* C23H15NO (P-1): r2SCAN+SOC VB spin splitting 0.00 meV, valence-band spin-splitting constant 0.00 eV Å, spin splitting Δ_CB 0.00 meV, spin-splitting coefficient α_CB 0.00 eV Å
* half-Heusler SnRhNb: r2SCAN+SOC VB spin splitting 64 meV, spin splitting Δ_CB 0.00 meV
* LiP (lithium monophosphide) (#19): r2SCAN+SOC VB spin splitting 7 meV, spin splitting Δ_CB 5 meV
* C18H14FNO2 (#2): r2SCAN+SOC VB spin splitting 0.00 meV, valence-band spin-splitting constant 0.00 eV Å, spin splitting Δ_CB 0.00 meV, spin-splitting coefficient α_CB 0.00 eV Å
* Bi2Sr3BaO (#107): r2SCAN+SOC VB spin splitting 0.00 meV, spin splitting Δ_CB 0.00 meV
* C14H10N2O (P21): r2SCAN+SOC VB spin splitting 0.00 meV, spin splitting Δ_CB 0.00 meV
* Cs2P3Se6 (#14): r2SCAN+SOC VB spin splitting 0.00 meV, valence-band spin-splitting constant 0.00 eV Å, spin splitting Δ_CB 0.00 meV, spin-splitting coefficient α_CB 0.00 eV Å
* C12H14MoO3Si (P-1): r2SCAN+SOC VB spin splitting 0.00 meV, valence-band spin-splitting constant 0.00 eV Å, spin splitting Δ_CB 0.00 meV, spin-splitting coefficient α_CB 0.00 eV Å
* LiNaGe4O9 (#29): r2SCAN+SOC VB spin splitting 0.00 meV, spin splitting Δ_CB 0.00 meV
* SnGeCl4 (#12): r2SCAN+SOC VB spin splitting 0.00 meV, valence-band spin-splitting constant 0.00 eV Å, spin splitting Δ_CB 0.00 meV, spin-splitting coefficient α_CB 0.00 eV Å
* CaCsHCl2 (#123): r2SCAN+SOC VB spin splitting 0.00 meV, valence-band spin-splitting constant 0.00 eV Å, spin splitting Δ_CB 0.00 meV, spin-splitting coefficient α_CB 0.00 eV Å
* C15H8Br2N2 (#2): r2SCAN+SOC VB spin splitting 0.00 meV, valence-band spin-splitting constant 0.00 eV Å, spin splitting Δ_CB 0.00 meV, spin-splitting coefficient α_CB 0.00 eV Å
* HfGaSbO6 (#102): r2SCAN+SOC VB spin splitting 0.00 meV, spin splitting Δ_CB 0.00 meV
* C5H5N9O6 (#2): r2SCAN+SOC VB spin splitting 0.00 meV, valence-band spin-splitting constant 0.00 eV Å, spin splitting Δ_CB 0.00 meV, spin-splitting coefficient α_CB 0.00 eV Å
* CsLiSO3·2H2O (#8): r2SCAN+SOC VB spin splitting 0.00 meV, spin splitting Δ_CB 7 meV
* Nb7Li3O19 (#176): r2SCAN+SOC VB spin splitting 0.00 meV, valence-band spin-splitting constant 0.00 eV Å, spin splitting Δ_CB 0.00 meV, spin-splitting coefficient α_CB 0.00 eV Å
* TlRb3I4 (#139): r2SCAN+SOC VB spin splitting 0.00 meV, valence-band spin-splitting constant 0.00 eV Å, spin splitting Δ_CB 0.00 meV, spin-splitting coefficient α_CB 0.00 eV Å
* SrZr(BO3)2 (R-3): r2SCAN+SOC VB spin splitting 0.00 meV, valence-band spin-splitting constant 0.00 eV Å, spin splitting Δ_CB 0.00 meV, spin-splitting coefficient α_CB 0.00 eV Å
* LiCl2 (#2): r2SCAN+SOC VB spin splitting 0.00 meV, valence-band spin-splitting constant 0.00 eV Å, spin splitting Δ_CB 0.00 meV, spin-splitting coefficient α_CB 0.00 eV Å
* BaPdF6 (barium hexafluoropalladate) (#166): r2SCAN+SOC VB spin splitting 0.00 meV, valence-band spin-splitting constant 0.00 eV Å, spin splitting Δ_CB 0.00 meV, spin-splitting coefficient α_CB 0.00 eV Å
* CrVO4-type indium phosphate (#63): r2SCAN+SOC VB spin splitting 0.00 meV, valence-band spin-splitting constant 0.00 eV Å, spin splitting Δ_CB 0.00 meV, spin-splitting coefficient α_CB 0.00 eV Å
* CdK2Te2 (#72): r2SCAN+SOC VB spin splitting 0.00 meV, valence-band spin-splitting constant 0.00 eV Å, spin splitting Δ_CB 0.00 meV, spin-splitting coefficient α_CB 0.00 eV Å
* HgRbF5 (#12): r2SCAN+SOC VB spin splitting 0.00 meV, valence-band spin-splitting constant 0.00 eV Å, spin splitting Δ_CB 0.00 meV, spin-splitting coefficient α_CB 0.00 eV Å
* Fr2OHCl (#11): r2SCAN+SOC VB spin splitting 0.00 meV, valence-band spin-splitting constant 0.00 eV Å, spin splitting Δ_CB 0.00 meV, spin-splitting coefficient α_CB 0.00 eV Å